Computed values

formula, space group, system, functional, remark, result
BaAu2P4, Fddd, "interstitial H, in the growth that favours it most", r²SCAN with HSE06 band edges, further charges may be stable, formation energy with Fermi level at valence band top (charge +1) 0.76 eV; formation energy with Fermi level at valence band top (charge -1) 2.10 eV
W₂MoS₆, #8, biaxially strained by +2.4% in the (001) plane, DFT (LDA), -, calculated smallest direct gap 1.390 eV
Na₂ZnGe₂S₆, #9, conduction electrons, HSE06+SOC, -, highest power factor over relaxation time (300 K) 8.7 ×10¹⁰ W/(m K² s); highest power factor over relaxation time (600 K) 17 ×10¹⁰ W/(m K² s); highest power factor over relaxation time (900 K) 21 ×10¹⁰ W/(m K² s)
WB(001) (I4₁/amd)/Cs₂S₃(010) (Cmc2₁) interface, -, -, r²SCAN+rVV10, this method failed a lab check: work of separation, work of separation 0.488 J/m²
BaSrAgBi, F-43m, -, DFT (r2SCAN), -, calculated smallest direct gap 0.759 eV
Ga₂Si₂O₇, #14, calculated at 300 K, DFT (r2SCAN), -, lattice thermal conductivity 10 W/(m K); isotopically pure lattice thermal conductivity 10 W/(m K); lattice thermal conductivity in 100 nm grains 5.6 W/(m K); lattice thermal diffusivity 4.1 mm²/s; isochoric heat capacity 2.48 MJ/(m³ K); heat capacity weighted anharmonic linewidth percent of frequency 1.5
Y₂GeSb, #63, -, r²SCAN+rVV10, -, wavelength (dip in reflectance) 740 nm; reflectance (dip in reflectance) 38 %
Y₃Al₂Ge₄, #12, -, DFT (r2SCAN), -, field gradient Vzz (Al) 1.12 ×10²¹ V/m²; field gradient's asymmetry (Al) 0.57; quadrupole coupling size (Al) 3.97 MHz; highest NQR line (Al) 1.13 MHz
Er₃Al₅O₁₂, #230, -, DFT (r2SCAN), -, electron density of states mass 1.0 m_e; effective density of conduction states at 300 K 2.6e+19 per cm³; distance to the next conduction band 0.28 eV; hole mass 3.2 m_e; hole density of states mass 5.1 m_e; effective density of valence states at 300 K 2.9e+20 per cm³
Ca-terminated CaZrO₃(010) with a Pd(111) overlayer, -, -, r²SCAN+rVV10 with HSE06 band edges, -, electron barrier 2.68 eV
Li₁₃Ag₃, #38, -, isotropic Eliashberg theory in r²SCAN, -, "superconducting temperature by isotropic Eliashberg theory in r2SCAN, with any correction for spin-orbit coupling 0.3 K"
SrMnRuP₂, #119, -, DFT (r2SCAN), -, formation energy -0.92 eV per atom
junction between AgNbO₃ and KNbO₃ grown on AgNbO₃(001), -, -, a dielectric-dependent hybrid+SOC, -, hole barrier from the first layer into the second 0.763 eV; calculated first layer's gap 2.263 eV; calculated second layer's gap 2.962 eV
CaIrSi3, I4mm, "(101) surface, ending in half a plane of Ca over Si", DFT (r2SCAN), -, mean surface energy 1.25 J/m²; mean tensile surface stress averaged over directions 1.4 N/m
UTcC₂ (001) surface, #62, d_slab = 11.0 Å, DFT (r2SCAN), -, density of states within about 0.2 eV of the Fermi level 1.308 states/eV per atom
TiVRu4Ge2, R-3m, "double counting: fixed, bands: r2scan, kelvin: 300", r²SCAN+DMFT at 300 K with a fixed double counting, -, "magnetic ions' share of the states at the poorer edge of the gap by DMFT, taken as 0 if there is no gap or a wide band sets it 0.00 %"
InCr2Te4, Fd-3m, -, r²SCAN+rVV10, -, magnetisation 0.39 T; spin polarisation at Fermi level 75 %
MgHg₂S₃, #44, holes, HSE06+SOC, -, Seebeck coefficient at 300 K (doping 1e+18 per cm³) 514 μV/K; Seebeck coefficient at 300 K (doping 1e+19 per cm³) 318 μV/K; Seebeck coefficient at 300 K (doping 1e+20 per cm³) 153 μV/K; Seebeck coefficient at 300 K (doping 1e+21 per cm³) 62 μV/K
CeBiFe₂O₆, #7, -, r²SCAN+U, -, "sizes of spin moments (with spin-orbit coupling, Ce) 0.93 μB; sizes of spin moments (with spin-orbit coupling, Fe) 3.91 μB; net spin moment (with spin-orbit coupling) 0.99 μB per formula unit"
MgBeTe₂, #122, -, r²SCAN+rVV10, -, field gradient Vzz (Mg) 0.62 ×10²¹ V/m²; field gradient's asymmetry (Mg) 0.00; quadrupole coupling size (Mg) 2.98 MHz; highest NQR line (Mg) 0.893 MHz; field gradient Vzz (Be) -0.02 ×10²¹ V/m²; field gradient's asymmetry (Be) 0.00
P-6m2 WC(10-10) on P-4m2 AlGaAs2(001) [zincblende (100)], -, -, r²SCAN+rVV10, this method failed a lab check: work of separation, work of separation 1.37 J/m²
Yb₃Ge₅, #189, -, DFT (r2SCAN), -, bulk modulus 59 GPa
PdCoO₂(011̄2) (R3̄m)/NiS(112̄0) (R3m) interface, -, -, r²SCAN+rVV10, -, work of separation 1.27 J/m²; shortest distance across 1.96 Å; contact potential -0.428 eV
Sc₂Cr₂Ge₂C, #12, -, DFT (r2SCAN), -, field gradient Vzz (C) -2.90 ×10²¹ V/m²; field gradient's asymmetry (C) 0.41
TcCo2In4, P4/mmm, -, DFT (r2SCAN), -, bulk modulus 99 GPa
MgPtTeO6, P42nm, -, DFT (r2SCAN), -, nearest neighbours (Te–O) 1.94 Å; nearest neighbours (Pt–O) 2.00 Å; nearest neighbours (Mg–O) 2.01 Å
CuInAt₄, #82, -, r²SCAN shifted to the HSE06 gap+SOC, -, calculated onset above band gap 0.01 eV; onset of direct absorption at 10 per μm 1.95 eV; direct absorption at 589 nm 16 per μm; efficiency of an ideal solar cell 0.5 μm thick by direct absorption 30.6 %
Au₂AgSb, #26, -, DFT (r2SCAN), -, "electrons per atom (filled shells, Au 5d) 9.7; band centre from the Fermi level (filled shells, Au 5d) -4.65 eV; electrons per atom (filled shells, Ag 4d) 9.9; band centre from the Fermi level (filled shells, Ag 4d) -4.75 eV; electrons per atom (filled shells, Sb 5s) 1.9; band centre from the Fermi level (filled shells, Sb 5s) -9.47 eV"
BaAu2SiTe4, I-42m, -, r²SCAN+rVV10, -, permittivity at 633 nm (ε1) 14; permittivity at 633 nm (ε2) 13
RhAsSe, #198, holes, r²SCAN+SOC, "The undoped crystal's own electrons and holes change the coefficient by 10 μV/K or more up to 10¹⁸ per cm³ at 900 K, and the second set's often at heavier doping and lower temperature too. Those values hang on the gap, and on giving electrons and holes the same relaxation time. r2SCAN usually makes a gap too narrow. HSE06 gives these bands a gap of 1.47 eV", highest power factor over relaxation time (300 K) 31 ×10¹⁰ W/(m K² s); highest power factor over relaxation time (600 K) 68 ×10¹⁰ W/(m K² s); highest power factor over relaxation time (900 K) 98 ×10¹⁰ W/(m K² s)
SrPdGaSi₂, #119, -, DFT (r2SCAN), -, nearest neighbours (Si–Si) 2.42 Å; nearest neighbours (Ga–Si) 2.53 Å; nearest neighbours (Pd–Si) 2.53 Å; nearest neighbours (Sr–Si) 3.24 Å
CrRh6Ga, P4/mmm, -, DFT (r2SCAN), -, shear modulus 118 GPa; Young's modulus 304 GPa; Poisson ratio 0.29; density 11.3 g/cm³; hydrostatic bulk modulus 239 GPa; universal anisotropy index 0.56